{"formula": "Ag2RbBr4", "sg": "P4_2/mmc", "xc": "r2SCAN+rVV10", "unit cell volume [Å³]": 493.9, "number of atoms in the cell": 14, "volume per atom [Å³]": 35.28}
{"formula": "CuSbF7", "sg": "Imma", "xc": "r²SCAN", "unit cell volume (36 atoms) [Å³]": 564.1, "volume per atom [Å³]": 15.67}
{"formula": "CuVAs", "sg": "P4/nmm", "xc": "r²SCAN", "unit cell volume (Z = 2) [Å³]": 85.07, "volume per atom [Å³]": 14.18}
{"formula": "ScFePH", "sg": "P4/nmm", "xc": "r²SCAN", "unit cell volume [Å³]": 96.48, "number of atoms in the cell": 8}